Computed values

r²SCAN+rVV10 shifted to the HSE06 gap run on Cs2 Pd3 S4 (P63/mmc, #194) finished: ordinary refractive index at 589 nm = 2.70, refractive index for 589 nm light polarised parallel to the c-axis = 2.80
r²SCAN+rVV10 shifted to the HSE06 gap run on Na2 Pa1 S6 Y2 (C2/m, #12) finished: refractive index at 589 nm approximately along c* = 2.16, index of refraction at 5° to the a-axis for a wavelength of 589 nm = 2.64, index of refraction along b at a wavelength of 589 nm = 2.66
r²SCAN+rVV10 shifted to the HSE06 gap run on GeTeBr (C2/m) finished: refractive index (589 nm, 7° from c) = 2.89, principal refractive index at 589 nm (axis close to the bc-plane normal) = 3.56, index of refraction along b at a wavelength of 589 nm = 5.71
r²SCAN shifted to the HSE06 gap run on K2TlAlO4 (I-4) finished: ordinary refractive index at 589 nm = 1.88, refractive index for 589 nm light polarised parallel to the c-axis = 1.82
r²SCAN shifted to the HSE06 gap run on Ac1 B2 O6 Rb3 (P-3m1, #164) finished: ordinary refractive index at 589 nm = 1.67, refractive index for 589 nm light polarised parallel to the c-axis = 1.63
r²SCAN+U shifted to the HSE06 gap run on Li1 Ni1 O4 Sn1 (Imma, #74) finished: index of refraction along a at a wavelength of 589 nm = 2.46, index of refraction along b at a wavelength of 589 nm = 2.36, refractive index for 589 nm light polarised parallel to the c-axis = 2.28
r²SCAN+U shifted to the HSE06 gap run on Co3(AsO4)2 (cobalt arsenate) (P21/c, #14) finished: index of refraction at 37° to the a-axis for a wavelength of 589 nm = 1.91, refractive index (589 nm, 34° from c) = 1.96, index of refraction along b at a wavelength of 589 nm = 1.97
r²SCAN shifted to the HSE06 gap + SOC run on Bi1 Cl6 K2 Rb1 (R3, #146) finished: ordinary refractive index at 589 nm = 1.79, refractive index for 589 nm light polarised parallel to the c-axis = 1.78